PET-MAD-S 1.6 (machine-learned potential) run on CaLa3Pt2Si2 (calcium lanthanum platinum silicide) (No. 1) finished: ΔE_f = -1.00 eV per atom
PET-OMat-S (machine-learned potential) run on Au-Cu-In compound Au2Cu3In (No. 189) finished: ΔE_f = -0.01 eV per atom